Simulation summary

According to r2SCAN meta-GGA, Mg3HfZr2N6 [C2/m] has a strongest Raman line of 648 cm-1, a strongest Raman line percent of area of 78, a strongest Raman line efficiency of 1300 ×10⁻⁹ per cm per sr, a total Raman efficiency of 1700 ×10⁻⁹ per cm per sr and a mean electronic permittivity of 7.52.
According to r2SCAN+rVV10, K3S3SbSe [R3c, #161] has a rms displacement along one axis at 0 K (K) of 0.071 Å, a rms displacement along one axis at 0 K (Sb) of 0.041 Å, a rms displacement along one axis at 0 K (Se) of 0.053 Å and a rms displacement along one axis at 0 K (S) of 0.061 Å.
According to r2SCAN+rVV10, KMgCrSe3 [P21/m] has an other spins edge below the valence band top of 0.22 eV and an other spins edge above the conduction band bottom of 1.13 eV.
According to r2SCAN+rVV10, CrTa2Te6 [C2/m, #12] has a states at the Fermi level per eV per atom of its element (Cr 3d) of 0.16, a states at the Fermi level per eV per atom of its element (Ta 5d) of 0.77, a states at the Fermi level per eV per atom of its element (Te 5s) of 0.008 and a states at the Fermi level per eV per atom of its element (Te 5p) of 0.21.
According to r2SCAN meta-GGA, AuPt9Zr2 [P4/mmm, #123] has an interband ε2 (0.5 eV) of 53, an interband ε2 (0.75 eV) of 34, an interband ε2 (1 eV) of 29, an interband ε2 (1.25 eV) of 23, an interband ε2 (1.5 eV) of 31 and an interband ε2 (2 eV) of 38.
According to r2SCAN+U, La2O6TiV [P21/c, #14] has an electron mass (along b) of 1.5 m_e, an electron mass (at 4° from a) of 2.3 m_e and an electron mass (at 4° from the normal to the ab plane) of 20 m_e.
At the r2SCAN meta-GGA level, Al2Li2Pt [R-3m, #166] shows an interband ε2 (3 eV) of 4.1 and an interband ε2 (5 eV) of 9.8.
At the r2SCAN meta-GGA level, Cu2HgMnSe4 [I-42m, #121] shows a magnetisation of 0.19 T and a spin polarisation at Fermi level of 100 %.